Q: What does r2SCAN give for Mo5 Pt3 in Cmmm?
A: The shear modulus is 133 GPa, the Young's modulus is 345 GPa, the Poisson ratio is 0.30, the density is 14.5 g/cm³, the hydrostatic bulk modulus is 288 GPa and the universal anisotropy index is 1.4.

Task: estimate the HSE06 result for the C₁₈H₂₀N₄NiO₆ (1̄11) surface in P1̄ (top layer 2 H, then 2 H and HO, from the bulk band edges).
Answer: surface ionization energy 5.74 eV

Q: What does r2SCAN+rVV10 give for Cu₃VSe₄(110)/Ga₂AsP(112) [zincblende (110)]?
A: The shortest distance across is 2.19 Å.

Task: estimate the r2SCAN result for Ag5 Ca2 Pt5 in Pmmm.
Answer: calculated band gap 0.00 eV

Q: What does r2SCAN+rVV10 give for Cs2SrSnCl6 in Fm-3m?
A: The electrons per atom (filled shells, Cs 5p) is 6.0, the band centre from the valence band top (filled shells, Cs 5p) is -7.86 eV, the electrons per atom (filled shells, Sn 5s) is 1.9, the band centre from the valence band top (filled shells, Sn 5s) is -4.29 eV, the electrons per atom (filled shells, Sn 5p) is 1.3 and the electrons per atom (filled shells, Cl 3p) is 5.7.

Q: What does r2SCAN give for the Al2 Co3 Mn1 (101̄1) surface in P3̄m1 (top layer Mn₂Al, then 3 Co and, on the other side, top layer 3 Co, then 3 Al)?
A: The mean surface energy is 2.76 J/m² and the mean tensile surface stress averaged over directions is 0.1 N/m.

Task: estimate the r2SCAN result for Fe6 Ge6 Mn1 in P6/mmm.
Answer: shear modulus 73 GPa and Young's modulus 182 GPa

Q: What does r2SCAN give for Fe1 Nd1 Si2 in Cmcm?
A: The bulk modulus is 104 GPa.

Task: estimate the r2SCAN result for Au1 Ge1 Sc1 in F4̄3m.
Answer: mean Bader charge (Sc) 1.67 e, mean Bader charge (Au) -1.41 e and mean Bader charge (Ge) -0.25 e

Task: estimate the r2SCAN result for CuCoMn4S8 in F-43m.
Answer: interband ε2 (3 eV) 8.9 and interband ε2 (5 eV) 5.2

Task: estimate the r2SCAN+rVV10 result for La2ZnRhSe6 in P-1.
Answer: density 6.72 g/cm³, energy above competing phases 60 meV/atom and cohesive energy 4.66 eV/atom

Task: estimate the HSE06 with spin–orbit coupling result for n-type carriers in defect chalcopyrite ZnIn₂Se₄.
Answer: Seebeck coefficient at 300 K (doping 1e+18 per cm³) -258 μV/K, Seebeck coefficient at 300 K (doping 1e+19 per cm³) -97 μV/K and Seebeck coefficient at 300 K (doping 1e+20 per cm³) -26 μV/K

Task: estimate the PBEsol result for CaLa3Te4 in Cmmm.
Answer: formation energy -1.59 eV/atom

Task: estimate the r2SCAN result for Hf2 N4 Sc1 Ti1 in P2/m.
Answer: elastic constant (C46) 19.8 GPa

Task: estimate the LDA result for Au1 Ba2 Ir1 in R3m (+2.4% biaxial strain in the (0001) plane).
Answer: calculated band gap 0.00 eV

Task: estimate the r2SCAN result for potassium rhodizonate (KC₃O₃) (remark: without LO-TO splitting).
Answer: highest zone-center phonon frequency 1676 cm-1

Q: What does HSE06 give for Ga1 In1 O4 Zn1 in R3m (-1% biaxial strain in the (0001) plane)?
A: The calculated smallest direct gap is 2.969 eV.
When unstrained Ga1 In1 O4 Zn1 (R-3m) is measured, the band gap is 3.5 eV (single crystal).

Task: estimate the r2SCAN result for Ge1 Rh1 Zr1 in P6̄2m.
Answer: states at the Fermi level 0.67 per eV per atom

Task: estimate the r2SCAN result for Ba3 Co1 F1 N2 in P4/mmm.
Answer: quadrupole coupling size (N) 1.02 MHz, highest NQR line (N) 0.765 MHz, field gradient Vzz (F) -1.51 ×10²¹ V/m² and field gradient's asymmetry (F) 0.00

Task: estimate the r2SCAN+rVV10 result for As1 Ge1 S1 in Pnna.
Answer: layer thickness between outermost nuclei 3.03 Å, layer strain when freed -0.4 %, layer spacing in the crystal 5.82 Å and shortest contact between layers 3.51 Å

Task: estimate the r2SCAN result for Cd1 In1 Ni1 Rh1 in F4̄3m.
Answer: formation energy -0.19 eV/atom

Q: What does LDA give for the Ni3 Ti5 (110) surface in P4/mmm (4.2 Å film)?
A: The density of states within about 0.2 eV of the Fermi level is 1.400 states/eV per atom.

Task: estimate the r2SCAN result for Mn1 Pt1 Zn1 in Imm2.
Answer: electrons per atom (filled shells, Mn 3d) 5.6, band centre from the Fermi level (filled shells, Mn 3d) -3.34 eV, electrons per atom (filled shells, Pt 5d) 9.2, band centre from the Fermi level (filled shells, Pt 5d) -3.83 eV, electrons per atom (filled shells, Zn 3d) 10 and band centre from the Fermi level (filled shells, Zn 3d) -7.73 eV

Task: estimate the r2SCAN with spin–orbit coupling result for As1 Ba2 Mg1 Sb1 in Cmc2₁ (remark: The undoped crystal's own electrons and holes change the coefficient by 10 μV/K or more up to 10¹⁸ per cm³ at 900 K, and the second set's often at heavier doping and lower temperature too. Those values hang on the gap, and on giving electrons and holes the same relaxation time. r2SCAN usually makes a gap too narrow. HSE06 gives these bands a gap of 1.24 eV).
Answer: undoped conductivity over relaxation time (600 K) 0.00014 ×10¹⁸ per Ω m s and undoped conductivity over relaxation time (900 K) 0.0080 ×10¹⁸ per Ω m s

Q: What does Boltzmann equation in r2SCAN, with Lu's mass set to 27 give for delafossite LuAgO₂ in R3̄m (temperature: 300, grain: 50, mass of: Lu, mass: 27.0)?
A: The share of the lattice thermal conductivity that is tunnelling between modes at 300 K by the Boltzmann equation in r2SCAN, with one element's mass changed is 0.84 %, the share of the heat-carrying phonons' scattering that is by four-phonon collisions at 300 K by the Boltzmann equation in r2SCAN, with one element's mass changed is 17.0 %, the free path beyond which half of the heat is carried at 300 K by the Boltzmann equation in r2SCAN, with one element's mass changed is 29.0 nm, the lattice thermal conductivity along a at 300 K by the Boltzmann equation in r2SCAN, with one element's mass changed is 21.61 W/(m K), the lattice thermal conductivity along b at 300 K by the Boltzmann equation in r2SCAN, with one element's mass changed is 21.61 W/(m K) and the lattice thermal conductivity along c at 300 K by the Boltzmann equation in r2SCAN, with one element's mass changed is 21.48 W/(m K).

Task: estimate the r2SCAN result for Ba1 Ca4 N6 Si2 in C2/c.
Answer: volume 15.2 Å³/atom

Task: estimate the HSE06 result for the Ge-Sc pair (Ge_{Si}–Sc_{Si}) in 4H-SiC in P6₃mc.
Answer: transition level above valence band (0/-1) 0.48 eV and transition level below conduction band (0/-1) 2.66 eV

Q: What does r2SCAN give for Al1 La2 Sn8 in P4/mmm?
A: The reflectance (450 nm) is 67 %, the reflectance (550 nm) is 72 %, the reflectance (633 nm) is 73 % and the reflectance (650 nm) is 74 %.

Q: What does r2SCAN+rVV10 shifted to the HSE06 gap give for Sb1 Se6 Tl3 Y2 in C2/m?
A: The refractive index at 589 nm (at 46° from a) is 3.89, the refractive index at 589 nm (along b) is 4.00 and the refractive index at 589 nm (at 29° from c) is 4.28.

Q: What does r2SCAN give for Ge3 Ir1 Ni12 in P4/mmm?
A: The calculated band gap is 0.00 eV.

Task: estimate the HSEsol result for Al1 Ba1 F1 Te2 in P4/mmm.
Answer: calculated band gap 0.00 eV

Q: What does r2SCAN+rVV10 give for Pt₂Ge(101̄0)/TeO₂(101) (remark: this method failed a lab check: work of separation)?
A: The work of separation is 0.86 J/m².